Simulation summary

| formula | space group | case | functional | remark | result |
|---|---|---|---|---|---|
| C3In2N6 | R-3c | hydrogen interstitial, at the chemical potential limit most favorable to the defect | r²SCAN with HSE06 band edges | - | ΔEf(q = +1) with the Fermi energy at the VBM -0.97 eV; ΔEf(q = -1) with the Fermi energy at the VBM 3.88 eV |
| GeK4Se4 | P-43n | fluorine-for-selenium substitution, Wyckoff 24i, x = 0.1, y = 0.35, z = 0.61, growth conditions giving the defect its lowest formation energy | r²SCAN+rVV10 with HSE06 band edges | further charges may be stable | ΔEf(q = +1) with the Fermi energy at the VBM -0.32 eV; ΔEf(q = 0) with the Fermi energy at the VBM 1.64 eV; ΔEf(q = -1) with the Fermi energy at the VBM 3.44 eV |
| CuAu-ordered AlAs2In | P-4m2 | native arsenic interstitial, at the chemical potential limit most favorable to the defect | r²SCAN+rVV10 with HSE06 band edges | - | ΔEf(q = +3) with the Fermi energy at the VBM 2.38 eV; ΔEf(q = +2) with the Fermi energy at the VBM 2.47 eV; ΔEf(q = +1) with the Fermi energy at the VBM 2.34 eV; ΔEf(q = 0) with the Fermi energy at the VBM 3.08 eV; ΔEf(q = -1) with the Fermi energy at the VBM 3.99 eV |
| bixbyite O3Y2 | - | cadmium-for-yttrium substitution, 8a position (0, 0, 0), optimal growth conditions for forming this defect | r²SCAN with HSE06 band edges | - | ΔEf(q = -1) with the Fermi energy at the VBM 3.12 eV |
| As2GeK2 | Ibam | oxygen-for-arsenic substitution, at the chemical potential limit most favorable to the defect | r²SCAN+rVV10 with HSE06 band edges | further charges may be stable | ΔEf(q = +1) with the Fermi energy at the VBM 0.48 eV; ΔEf(q = -1) with the Fermi energy at the VBM 2.38 eV |
| Al6F21NaRb2 | C2 | native aluminum interstitial, at the chemical potential limit most favorable to the defect | r²SCAN with HSE06 band edges | By its imaginary polar vibration the perfect crystal would distort at 0 K, and these numbers are for the undistorted form | ΔEf(q = +1) with the Fermi energy at the VBM -3.48 eV; ΔEf(q = -1) with the Fermi energy at the VBM 13.50 eV |
| As3Ga5Se3 | Pmm2 | magnesium-for-gallium substitution, 2g site at (0, 0.34, 0.01), under growth conditions most favorable to the defect | r²SCAN+rVV10 with HSE06 band edges | further charges may be stable | ΔEf(q = +1) with the Fermi energy at the VBM 0.99 eV; ΔEf(q = 0) with the Fermi energy at the VBM 0.88 eV; ΔEf(q = -1) with the Fermi energy at the VBM 1.42 eV |
| DyNaSe2 | R-3m | fluorine-for-selenium substitution, at the chemical potential limit most favorable to the defect | r²SCAN+rVV10 with HSE06 band edges | - | ΔEf(q = +1) with the Fermi energy at the VBM -1.36 eV; ΔEf(q = 0) with the Fermi energy at the VBM 1.22 eV |
| 2H-WTe2 | P63/mmc | I on Te's site, in the growth that favours it most | r²SCAN+rVV10 with HSE06 band edges | further charges may be stable | ΔEf(q = +1) with the Fermi energy at the VBM 1.39 eV; ΔEf(q = -1) with the Fermi energy at the VBM 3.84 eV |
| SSe3Sr4 | R-3m | chromium-for-strontium substitution, 6c site (0, 0, 0.13), most favorable growth conditions for this defect | r²SCAN+rVV10 with HSE06 band edges | - | ΔEf(q = +1) with the Fermi energy at the VBM 0.13 eV; ΔEf(q = 0) with the Fermi energy at the VBM 1.48 eV; ΔEf(q = -1) with the Fermi energy at the VBM 3.79 eV |
| 24R-CSi | - | native carbon interstitial, at the chemical potential limit most favorable to the defect | r²SCAN with HSE06 band edges | - | ΔEf(q = +2) with the Fermi energy at the VBM 3.89 eV; ΔEf(q = +1) with the Fermi energy at the VBM 4.88 eV; ΔEf(q = -1) with the Fermi energy at the VBM 9.62 eV; ΔEf(q = -2) with the Fermi energy at the VBM 12.78 eV |
| Ga4Sb2SeSn | I-42m | selenium-site vacancy, at the chemical potential limit most favorable to the defect | r²SCAN+rVV10 with HSE06 band edges | - | ΔEf(q = +2) with the Fermi energy at the VBM 2.18 eV; ΔEf(q = +1) with the Fermi energy at the VBM 2.40 eV; ΔEf(q = 0) with the Fermi energy at the VBM 1.93 eV; ΔEf(q = -1) with the Fermi energy at the VBM 2.56 eV; ΔEf(q = -2) with the Fermi energy at the VBM 2.74 eV |